Computed values

HSE06 hybrid DFT predicts that CsLaO₂ [P6₃/mmc, no. 194] has a net magnetic moment of 0.00 μB/formula unit.
r2SCAN+rVV10 predicts that yttrium tritelluride [Cmcm, no. 63] has a net magnetic moment of 0.00 μB/formula unit.
r2SCAN meta-GGA predicts that BaRhV₂O₈ [P3̄, no. 147] has a net magnetic moment of 0.00 μB/formula unit.
r2SCAN+rVV10 predicts that Ca₄Ag₄Bi₄Ge₄(OH)₃Se₁₄Cl [P1̄, no. 2] has a net magnetic moment of 0.00 μB/formula unit.
r2SCAN+U predicts that Y₂NiSiO₆ [C2/c, no. 15] has a net magnetic moment of 0.00 μB/formula unit.
r2SCAN meta-GGA gives Y2MnFeO6 [P21/c] a net magnetic moment of 4.0 μB/formula unit.
r2SCAN meta-GGA predicts that ScTa₂(P₂O₇)₃ [P2₁/c, no. 14] has a net magnetic moment of 1.00 μB/formula unit.
r2SCAN meta-GGA gives AgOsF₆ [P4₂/mcm, no. 132] (remark: the magnetic order is undecided) a net magnetic moment of 3.00 μB/formula unit.
HSE06 hybrid DFT gives Ba₂HfVO₆ [P4/mmm, no. 123] (remark: another spin order may be lower) a net magnetic moment of 1.0 μB/formula unit.
r2SCAN meta-GGA gives Nd₂YTaN₄ [C2/c, no. 15] (remark: 4f moments left out) a net magnetic moment of 0.00 μB/formula unit.
r2SCAN meta-GGA gives Zr₂V₃Os [R3̄m, no. 166] (remark: the magnetic order is undecided) a net magnetic moment of 0.05 μB/formula unit.
AM05+U predicts that Au₂Ni₂TeO₆ [C2/m, no. 12] (remark: not the ground state) has a net magnetic moment of 3.99 μB/formula unit.
PBE+D3 gives tongbaite (chrome carbide) a net magnetic moment of 0.00 μB/formula unit.
r2SCAN+rVV10 predicts that Fe₂Se₃S [Pmn2₁, no. 31] has a net magnetic moment of 0.00 μB/formula unit.
r2SCAN meta-GGA gives Co4SiP [P4/mmm] a net magnetic moment of 0.00 μB/formula unit.
HSE06 hybrid DFT predicts that HgZnTe₂ [I4̄2d, no. 122] has a net magnetic moment of 0.00 μB/formula unit.
r2SCAN meta-GGA gives BaRhGe₃ [I4mm, no. 107] a net magnetic moment of 0.00 μB/formula unit.
r2SCAN meta-GGA gives HfZrOs2 [Fm-3m] a net magnetic moment of 0.00 μB/formula unit.
PBE+U predicts that Ag₂FeF₅ [I4₁/amd, no. 141] (remark: another spin order may be lower) has a net magnetic moment of 5.00 μB/formula unit.
vdW-DF-cx predicts that Co₃Cu [P4/mmm, no. 123] (remark: another spin order may be lower) has a net magnetic moment of 4.58 μB/formula unit.
r2SCAN meta-GGA gives Fe₆NiP₄ [P6̄m2, no. 187] a net magnetic moment of 0.00 μB/formula unit.
r2SCAN+U predicts that K₂Cu₃RuF₁₂ [R3̄m, no. 166] has a net magnetic moment of 3.00 μB/formula unit.
PBE+U predicts that Pb₂FeNbO₆ [Fm3̄m, no. 225] has a net magnetic moment of 0.00 μB/formula unit.
r2SCAN meta-GGA predicts that Mn4Rh3Pt [P4/mmm] has a net magnetic moment of 0.00 μB/formula unit.